First-principles data

NbRbTe2 (space group P6_3/mmc, no. 194) / r2SCAN meta-GGA / volume of the unit cell (8 atoms): 237.7 Å³
hcp Nb (space group P63/mmc) / GGA-PBE / volume of the unit cell (2 atoms): 37.23 Å³
β-YPS (space group C2/m, no. 12) / PET-MAD-S 1.6 (machine-learned potential) / volume of the unit cell: 286.9 Å³ / number of atoms in the cell: 22 / volume per atom: 13.04 Å³
VLi2O2N (space group Cmc2_1, no. 36) / r²SCAN+rVV10 / volume of the unit cell: 253.7 Å³ / number of atoms in the cell: 24 / volume per atom: 10.57 Å³
dilithium tungstate-IV / r²SCAN+rVV10 / volume of the unit cell: 276.1 Å³ / number of formula units Z: 4
FeSi-type RuSi (space group P213) / PET-MAD-S 1.6 (machine-learned potential) / volume of the unit cell (Z = 4): 104.9 Å³
chalcopyrite silver gallium ditelluride / AM05 / volume of the unit cell: 482.2 Å³ / number of atoms in the cell: 16
Au3La3Sb2AsH3 (space group R3, no. 146) / PET-MAD-S 1.6 (machine-learned potential) / volume of the unit cell (hexagonal axes): 728.7 Å³ / number of atoms in the cell: 36
WZrHfN3 (space group Imm2, no. 44) / PET-OMat-S (machine-learned potential) / volume of the unit cell (Z = 2): 136.2 Å³
LaAs2O4Br (space group P4/mmm, no. 123) / HSE06 hybrid DFT / volume of the unit cell (8 atoms): 123.9 Å³
BiMn3I3 (space group Pm, no. 6) / HSE06 hybrid DFT (remark: not the ground state; doubtful: it relaxed to a cell whose proportions differ from the given one's by over 8%) / volume of the unit cell (7 atoms): 282.7 Å³
Ca6Sr2Si3Ge (space group Pm, no. 6) / N12 / volume of the unit cell: 326.1 Å³ / number of formula units Z: 1 / volume per atom: 27.18 Å³
β-silver orthomolybdate / SCAN+rVV10 / volume of the unit cell: 787.1 Å³ / number of atoms in the cell: 56
PbAlRh2 (space group P4/mmm, no. 123) / r2SCAN meta-GGA / volume of the unit cell: 64.08 Å³ / number of atoms in the cell: 4
RhAl3 (space group Pm-3n) / r2SCAN meta-GGA / volume of the unit cell (Z = 2): 115.4 Å³
V8YGd7F48 (space group Fm-3m, no. 225) / r²SCAN+U / volume of the unit cell: 4582 Å³ / number of formula units Z: 4